First-principles data

tetragonal RhCuAl$_{3}$ (I4mm) was studied in PET-OMat-S (machine-learned potential), where its unit-cell volume equals 140.8 Å³, its number of formula units Z equals 2 and its volume per atom equals 14.08 Å³.

Cs2Ce2US6 (C2/m, No. 12) was studied in r2SCAN+rVV10, where its volume of the conventional unit cell (22 atoms) equals 735.0 Å³.